Simulation summary

tetragonal Ge1 Ti2 (P4/nmm) by PBEsol+DMFT -> electronic heat capacity coefficient γ 7.656 mJ/(mol K²)
monoclinic Ag2 Ni1 Pd2 (P2/m) by PBEsol+DMFT -> electronic heat capacity coefficient γ 16.475 mJ/(mol K²)
rhombohedral Se8 V1 Zr3 (R3̄m) by PBEsol+DMFT -> electronic heat capacity coefficient γ 37.73 mJ/(mol K²)
tetragonal V2 W1 (I4/mmm), on the lattice of Ta2W by PBEsol+DMFT -> electronic heat capacity coefficient γ 14.586 mJ/(mol K²)
rhombohedral Ga2 In2 N5 Ti1 (R3m) by PBEsol+DMFT -> electronic heat capacity coefficient γ 21.63 mJ/(mol K²)
Nb3B2 (P4/mbm) by PBEsol+DMFT -> electronic heat capacity coefficient γ 3.645 mJ/(mol K²)
tetragonal Ni1 Si2 Y1 Zn1 (I4̄m2) by PBEsol+DMFT -> electronic heat capacity coefficient γ 2.795 mJ/(mol K²)
rhombohedral Ag4 Mo1 Ni3 (R3m) by PBEsol+DMFT -> electronic heat capacity coefficient γ 41.088 mJ/(mol K²)
orthorhombic Ga1 Pd1 Ru1 Zn1 (Pmmm) by PBEsol+DMFT -> electronic heat capacity coefficient γ 3.792 mJ/(mol K²)
orthorhombic Mo1 Ni4 V1 (Pmmn) by PBEsol+DMFT -> electronic heat capacity coefficient γ 15.222 mJ/(mol K²)
tetragonal Ni1 Te1 Zn1 (P4/nmm) by PBEsol+DMFT -> electronic heat capacity coefficient γ 1.419 mJ/(mol K²)